First-principles data

[AM05] AlLaSiO5 [C2/c, No. 15]: conduction-band effective mass = 0.56 m0
[GGA-PBEsol] Hg2Zn3CdS5Se [Cm, No. 8]: conduction-band effective mass = 0.07 m0
[r²SCAN] Sr2PaO4 [Pbam]: conduction-band effective mass = 0.72 m0
[r²SCAN+rVV10] Cs2Mg2Te3 [C2/m]: conduction-band effective mass = 0.28 m0
[r²SCAN] Cs2Hg2Se3 [C2/m]: conduction-band effective mass = 0.21 m0
[rev-vdW-DF2] SnH2F2 [C2/c], at 4 GPa (remark: doubtful): conduction-band effective mass = 0.84 m0
[HLE16] AlPGeS [P3m1, No. 156], lattice parameters set to AlPSiS values: conduction-band effective mass = 0.74 m0
[GGA-PBEsol] ordered CsTa0.25Nb0.75N2 [P-4, No. 81]: conduction-band effective mass = 0.43 m0
[GGA-PBEsol] MoSrO4 [I41/a, No. 88], under 16 GPa (remark: doubtful): conduction-band effective mass = 3.07 m0
[r²SCAN+rVV10] W2Ca6N6O [R-3, No. 148], under 9 GPa: conduction-band effective mass = 1.35 m0
[r²SCAN] KZnBH4Cl2 [P21/m, No. 11]: conduction-band effective mass = 0.65 m0
[r²SCAN+rVV10] InSrKCl6 [P-31c, No. 163]: conduction-band effective mass = 1.00 m0
[HSE] Rh2FeSe4 [C2/m, No. 12]: conduction-band effective mass = 0.39 m0
[r²SCAN] BeCN2 [Pna21, No. 33]: conduction-band effective mass = 0.63 m0
[mBEEF] PdZrSr2O6 [Fm-3m, No. 225] (remark: doubtful): conduction-band effective mass = 0.38 m0
[MGGAC] SnSi4O9 [C2, No. 5] (remark: doubtful): conduction-band effective mass = 1.36 m0
[r²SCAN] Tl2BaTa2O7 [I4/mmm]: conduction-band effective mass = 0.48 m0
[r²SCAN] Cs2AsF6Cl [R-3m, No. 166]: conduction-band effective mass = 1.20 m0
[r²SCAN+rVV10] Ba3OSe2 [C2/c, No. 15]: conduction-band effective mass = 1.40 m0
[r²SCAN] ZrTi2O6 [P1]: conduction-band effective mass = 8.70 m0
[TASK] C8H32B6CrO2 [P21/c, No. 14], under 3 GPa (remark: not the ground state; doubtful: the run may have ended in a false, metastable or unconverged electronic or spin state): conduction-band effective mass = 6.87 m0
[r²SCAN+rVV10] ScHBr2 [P63/mmc]: conduction-band effective mass = 1.70 m0
[SG4] AlScSi2O7 [C2, No. 5]: conduction-band effective mass = 1.70 m0
[r²SCAN+rVV10] CH3NH3C4H5O6 [P1, No. 1]: conduction-band effective mass = 8.90 m0
[OFR2] ordered Cs2CdSn0.5Si0.5 [Amm2, No. 38] (remark: doubtful: the gap is so narrow that the bands may be inverted): conduction-band effective mass = 0.40 m0
[r²SCAN+rVV10] SnGa4Te7 [Pc, No. 7]: conduction-band effective mass = 0.40 m0
[r²SCAN+U] RaMn(CO3)F2 [P63/m]: conduction-band effective mass = 0.51 m0
[r²SCAN] BaZnTe2O7 [Ama2]: conduction-band effective mass = 1.10 m0
[r²SCAN+rVV10] ordered CrSeI0.5Br0.5 [Pmm2, No. 25]: conduction-band effective mass = 0.65 m0
[mBEEF] Al6P3AsSb2 [P3m1, No. 156]: conduction-band effective mass = 0.26 m0
[r²SCAN] K3Cd2ZnF9 [P-3m1]: conduction-band effective mass = 0.48 m0
[LDA (VWN)] elpasolite GaKCs2F6: conduction-band effective mass = 0.46 m0